Ga4C (gallium carbide) (R-3m) by MACE-MPA-0 (machine-learned potential) => conventional cell volume (hexagonal axes, 45 atoms) 874.3 Å³